{"compound": "Rb2SrPu2O7", "space_group": "I4/mmm", "method": "DFT (r2SCAN)", "formation energy relative to the convex hull [meV/atom]": 25, "cohesive energy (E_coh) [eV per atom]": 5.28, "calculated density [g/cc]": 6.81}
{"compound": "LiAc(CO3)2", "space_group": "C2/c", "method": "DFT (r2SCAN)", "formation energy relative to the convex hull [meV/atom]": 0.0, "cohesive energy (E_coh) [eV per atom]": 6.11, "calculated density [g/cc]": 4.89, "ΔH_f (incl. SOC) [eV per atom]": -2.366}
{"compound": "Cs2AmF6", "space_group": "P-3m1", "method": "DFT (r2SCAN)", "formation energy relative to the convex hull [meV/atom]": 0.0, "cohesive energy (E_coh) [eV per atom]": 4.37, "calculated density [g/cc]": 5.58, "ΔH_f (incl. SOC) [eV per atom]": -3.428}
{"compound": "MgCl2·2H2O", "space_group": "C2/m", "method": "r2SCAN+rVV10", "formation energy relative to the convex hull [meV/atom]": 0.0, "cohesive energy (E_coh) [eV per atom]": 3.68, "calculated density [g/cc]": 1.99}